| formula | space group | functional | mass per unit volume [g/cc] | energy above the lowest-energy combination of other phases [meV atom⁻¹] | cohesive energy (E_coh) [eV atom⁻¹] |
|---|---|---|---|---|---|
| rubidium palladium chromium sulfide (Rb2PdCr9S16) | P1, #1 | r²SCAN | 3.91 | 23 | 4.08 |